Computed values

formula; space group; theory; result
hexagonal NiB; No. 194; r²SCAN; "density of electronic states g(E) within roughly 0.2 eV on either side of the Fermi level 0.529 states/eV per atom; mean Fermi speed 4.185 10⁵ m/s"
BeAg2GeS4; I-4; GGA-PBEsol; cell volume per atom 19.2 Å^3/atom